DFT results

r2SCAN with HSE06's shift run on a-Ge–S (22 at.% Ge and 78 at.% S) (remark: a learned potential made the glass) finished: index of refraction at 1550 nm = 2.012
r2SCAN with HSE06's shift run on a-Ge–Te–Se (10 at.% Ge, 36 at.% Te and 54 at.% Se) (remark: a learned potential made the glass) finished: index of refraction at 1550 nm = 3.512
r2SCAN with HSE06's shift run on a-Ge–Si–Te–Se (18 at.% Ge, 27 at.% Si, 50 at.% Te and 5 at.% Se) (remark: a learned potential made the glass) finished: index of refraction at 1550 nm = 3.358
r2SCAN with HSE06's shift run on amorphous Ge26Te56Se18 (remark: a learned potential made the glass) finished: index of refraction at 1550 nm = 3.913